## CdInSbS [R3m]
r²SCAN+rVV10 results
vibrational entropy S_vib at T = 50 K: 31.6 J/(mol K)
vibrational entropy S_vib at T = 100 K: 70.0 J/(mol K)
vibrational entropy S_vib at T = 200 K: 126.4 J/(mol K)
vibrational entropy S_vib at T = 298 K: 163.6 J/(mol K)
vibrational entropy S_vib at T = 600 K: 231.6 J/(mol K)
vibrational entropy S_vib at T = 1000 K: 282.0 J/(mol K)

## Rb2SnI5 [No. 8]
r²SCAN+rVV10 results
energy above the convex hull: 93 meV/atom
cohesive energy E_c: 2.56 eV per atom
N(E_F): 0.21 per eV per atom
γ_band: 4.08 mJ/(mol K²)
calculated density: 3.92 g/cm³
formation energy with SOC: -1.003 eV per atom

## Bi7O5F11 [No. 5]
DFT-r2SCAN results
vibrational entropy S_vib at T = 50 K: 85 J/(mol K)
vibrational entropy S_vib at T = 100 K: 239 J/(mol K)
vibrational entropy S_vib at T = 200 K: 501 J/(mol K)
vibrational entropy S_vib at T = 298 K: 692 J/(mol K)
vibrational entropy S_vib at T = 600 K: 1065 J/(mol K)
vibrational entropy S_vib at T = 1000 K: 1352 J/(mol K)

## TiCr2AlC2 [P63/mmc], -2% uniaxial strain along [0001]
PBEsol+DMFT results
electronic heat capacity coefficient: 17.130 mJ/(mol K²)

## Ba6AgTe2I3 [No. 12]
r²SCAN+rVV10 results
energy above the convex hull: 22 meV/atom
cohesive energy E_c: 3.69 eV per atom
N(E_F): 0.32 per eV per atom
γ_band: 8.9 mJ/(mol K²)
calculated density: 5.06 g/cm³
formation energy with SOC: -1.524 eV per atom

## CrC [No. 141], constrained to the CrB lattice
PBEsol+DMFT results
remark: doubtful: a control may not isolate what it is meant to, or may not be quite as described
electronic heat capacity coefficient: 7.224 mJ/(mol K²)

## Nb12Sn3As [No. 47]
DFT-r2SCAN results
energy above the convex hull: 26 meV/atom
cohesive energy E_c: 5.89 eV per atom
N(E_F): 1.20 per eV per atom
γ_band: 45.4 mJ/(mol K²)
calculated density: 8.81 g/cm³
formation energy with SOC: -0.272 eV per atom

## Zr2InN MAX phase
DFT-r2SCAN results
constant-pressure heat capacity at room temperature: 90.0 J/(mol K)
specific heat capacity at room temperature: 0.289 J g⁻¹ K⁻¹
electronic contribution to the heat capacity: 1.2 J/(mol K)

## SrIn2S4 [No. 66]
r²SCAN+rVV10 results
vibrational entropy S_vib at T = 50 K: 32.2 J/(mol K)
vibrational entropy S_vib at T = 100 K: 86.1 J/(mol K)
vibrational entropy S_vib at T = 200 K: 174.3 J/(mol K)
vibrational entropy S_vib at T = 298 K: 235.9 J/(mol K)
vibrational entropy S_vib at T = 600 K: 352.8 J/(mol K)
vibrational entropy S_vib at T = 1000 K: 441.0 J/(mol K)

## Mg2RuIrP2 [No. 72]
DFT-r2SCAN results
energy above the convex hull: 111 meV/atom
cohesive energy E_c: 4.53 eV per atom
N(E_F): 0.34 per eV per atom
γ_band: 4.74 mJ/(mol K²)
calculated density: 7.12 g/cm³
formation energy with SOC: -0.590 eV per atom

## Al4PAs3 [No. 115]
DFT-PBEsol results
lowest ω_opt(Γ) (< 0 if imaginary): 81.26 cm-1
average high-frequency dielectric constant: 9.227
mean linear expansion coefficient α at room temperature: 3.740 ppm/°C
Grüneisen parameter at room temperature: 0.524
isobaric heat capacity at room temperature: 174.24 J/(mol K)
absolute entropy at 298.15 K: 208.32 J/(mol K)

## CuFeF6 [No. 148]
r²SCAN+U results
vibrational entropy S_vib at T = 50 K: 8.8 J/(mol K)
vibrational entropy S_vib at T = 100 K: 40.0 J/(mol K)
vibrational entropy S_vib at T = 200 K: 112.0 J/(mol K)
vibrational entropy S_vib at T = 298 K: 172.8 J/(mol K)
vibrational entropy S_vib at T = 600 K: 297.6 J/(mol K)
vibrational entropy S_vib at T = 1000 K: 396.0 J/(mol K)

## Ca2SnIrO6 [No. 14]
DFT-r2SCAN results
C_V,m at 50 K: 25 J/(mol K)
C_V,m at 100 K: 80 J/(mol K)
C_V,m at 200 K: 158 J/(mol K)
C_V,m at 298 K: 197 J/(mol K)
C_V,m at 600 K: 234 J/(mol K)
C_V,m at 1000 K: 243 J/(mol K)

## KNa2AuO2 [No. 58]
DFT-r2SCAN results
vibrational entropy S_vib at T = 50 K: 23.4 J/(mol K)
vibrational entropy S_vib at T = 100 K: 64.8 J/(mol K)
vibrational entropy S_vib at T = 200 K: 134.4 J/(mol K)
vibrational entropy S_vib at T = 298 K: 184.8 J/(mol K)
vibrational entropy S_vib at T = 600 K: 282.6 J/(mol K)
vibrational entropy S_vib at T = 1000 K: 357.0 J/(mol K)

## Th3AuC [No. 63]
DFT-r2SCAN results
energy above the convex hull: 0.0 meV/atom
cohesive energy E_c: 6.28 eV per atom
N(E_F): 0.74 per eV per atom
γ_band: 8.70 mJ/(mol K²)
calculated density: 12.16 g/cm³
formation energy with SOC: -0.540 eV per atom

## Sr8PdGa2 [C2/m]
DFT-r2SCAN results
energy above the convex hull: 71 meV/atom
cohesive energy E_c: 2.45 eV per atom
N(E_F): 0.73 per eV per atom
γ_band: 18.9 mJ/(mol K²)
calculated density: 3.82 g/cm³